Computed values

Task: estimate the PET-OMAD-S+D3(BJ) (machine-learned potential) result for Ba2GeN4Si in I-4.
Answer: softest optical mode frequency at q = 0 (negative if unstable) 106.3 cm⁻¹

Task: estimate the PBEsol+D3 result for C5H6N2S5 in P-1.
Answer: conduction-band effective mass 1.34 m_e

Q: What does DFT (r2SCAN) give for Mn2FeAlC in P4/mmm (remark: metallic, and in good metals electrons carry most of the heat)?
A: The bulk modulus divided by modulus of rigidity is 1.65, the longitudinal speed of sound is 6.58 km s⁻¹, the S-wave velocity V_S is 3.81 km s⁻¹, the average sound velocity is 4.23 km s⁻¹, the Debye temperature θ_D is 551 K and the glass limit of κ_lat is 1.5 W/mK.

Task: estimate the DFT (r2SCAN) result for yttrium iron arsenide (YFe4As12) in Im-3.
Answer: DOS(E_F) 0.30 per eV per atom

Q: What does hybrid DFT (HSE06) give for Al on the Si site next to antisite O on the N sublattice (Al_Si–O_N) in sinoite (disilicon dinitride oxide)?
A: The E_b (Al_Si (q = 0) + O_N (q = +1) → (Al_Si-O_N) (q = +1), energy released on pairing) is 0.82 eV and the E_b (Al_Si (q = -1) + O_N (q = +1) → (Al_Si-O_N) (q = 0), energy released on pairing) is 1.55 eV.

Q: What does MACE-MPA-0 (a learned potential that was trained on PBE), at its own relaxed structure and not DFT's give for full-Heusler GeRu2Ti?
A: The heat of formation is -0.70 eV atom⁻¹.

Task: estimate the r2SCAN+rVV10 result for UO2(OH)2 in Pbca.
Answer: vertical distance between the top and bottom atoms of a layer 3.24 Å, stacking period per layer in the parent crystal 4.92 Å and shortest interlayer contact 1.77 Å

Task: estimate the DFT (r2SCAN) result for niobium cobalt phosphide (Nb4CoP) in P4/mcc.
Answer: dω/dP of the highest-frequency phonon 3.6 cm-1/GPa, Grüneisen constant of the highest-frequency vibration 2.10, minimum mode Grüneisen parameter for frequencies at or above 50 cm-1 0.9 and bulk modulus of elasticity 204 GPa

Q: What does DFT (r2SCAN) give for lanthanum rhodium copper phosphide (La2Rh4CuP3) in P-4m2?
A: The electric field gradient V_zz at La is 1.42 ×10²¹ V/m², the lanthanum electric field gradient (EFG) asymmetry parameter is 0.95, the absolute value of eQV_zz/h at the lanthanum nucleus is 7.07 MHz, the highest nuclear quadrupole resonance frequency of lanthanum is 1.37 MHz, the electric field gradient V_zz at Cu is 0.69 ×10²¹ V/m² and the copper electric field gradient (EFG) asymmetry parameter is 0.00.

Q: What does r2SCAN+rVV10+SOC give for sodium indium gallium oxide (Na3In2GaO6) in P-31m (uniaxial strain ∥ [0001]: -1%)?
A: The E_strained − E_unstrained is 0.856 meV atom⁻¹ and the axial stress under uniaxial loading (tensile positive) is -2.344 GPa.

Task: estimate the DFT (r2SCAN) result for intermetallic Mg3In6Ga2 in I4/mmm.
Answer: free-carrier plasma energy without interband screening 5.89 eV, minimum principal-axis bare plasma energy ħω_p,min 3.94 eV, lowest plasmon frequency 11.64 eV, plasmonic FOM (−Re ε/Im ε) at 633 nm 0.45, absorptance averaged over the solar spectrum in the opaque limit 26 % and luminous transmittance T_lum for a 10 nm thin film 10 %

Task: estimate the HSEsol result for Ge2Li3S8Y7 in P1.
Answer: volume per atom 21.4 Å3/atom

Task: estimate the r2SCAN+rVV10 with HSE06 band edges result for antisite Cs on the Sm sublattice (Cs_Sm) in CsS4SiSm in P212121 (growth conditions giving the lowest defect formation energy).
Answer: E_f(q = -1, E_F = E_VBM) 3.42 eV and E_f(q = -2, E_F = E_VBM) 4.99 eV

Task: estimate the r2SCAN shifted to the HSE06 gap result for monocalcium gallate in Pbcm.
Answer: refractive index along the a axis at 589 nm 1.85, b-axis refractive index at 589 nm 1.90 and real part of the refractive index for E ∥ c at 589 nm 1.92
In the lab, CaGa2O4 (phase not stated) shows a refractive index of 1.778 (at 589 nm, greatest principal value).

Task: estimate the r2SCAN shifted to the HSE06 gap result for Rb2EuF6 in P-3m1.
Answer: n(E ⊥ c) at 589 nm 1.85 and real part of the refractive index for E ∥ c at 589 nm 1.67

Task: estimate the DFT (r2SCAN) result for Ir3Ge2 in P-3m1.
Answer: K_0 227 GPa

Q: What does DFT (r2SCAN) give for LaGa(PO4)2 in P-3?
A: The heat of formation is -2.77 eV atom⁻¹.

Q: What does hybrid DFT (HSE06) give for Sr2PdPtBi2 in Pc?
A: The Θ_D (elastic) is 169.1 K.

Q: What does r2SCAN+rVV10 give for C16H30N2NiO10 in P-1?
A: The H–O nearest-neighbor distance is 0.98 Å, the H–C nearest-neighbor distance is 1.09 Å, the C–O nearest-neighbor distance is 1.25 Å, the N–C nearest-neighbor distance is 1.48 Å and the Ni–O nearest-neighbor distance is 2.06 Å.

Task: estimate the r2SCAN+rVV10 result for glassy Hf0.62Zr0.33La0.05O1.975 (remark: a learned potential made the glass).
Answer: glass-limit thermal conductivity at room temperature from Cahill's formula 0.94 W/mK, high-T Cahill-Watson-Pohl minimum thermal conductivity 1.0 W/mK, longitudinal speed of sound 4.99 km s⁻¹ and transverse sound velocity 2.57 km s⁻¹

Task: estimate the r2SCAN+rVV10 and r2SCAN result for SSe2Sr3 in P-3m1.
Answer: electron Fröhlich coupling constant 1.72, electron polaron binding energy 51 meV, electron polaron effective mass 0.57 m_e, Frohlich coupling strength for holes 2.17, hole polaron stabilization energy 65 meV and polaron mass for holes 1.2 m_e

Task: estimate the DFT (r2SCAN) result for intermetallic LiNbOsSn in F-43m.
Answer: heat of formation -0.36 eV atom⁻¹

Q: What does DFT (r2SCAN) give for platinum silicide (Pt4Si) in I4/m?
A: The energy width ΔE of the hyperbolic window is 0.00 eV and the mean ε2 over 800–2500 nm (interband only, no Drude term) is 37.

Q: What does DFT (r2SCAN) give for intermetallic Mg4NiIn in Immm?
A: The R at λ = 450 nm is 74 %, the R at λ = 550 nm is 73 %, the R at λ = 633 nm is 74 % and the R at λ = 650 nm is 74 %.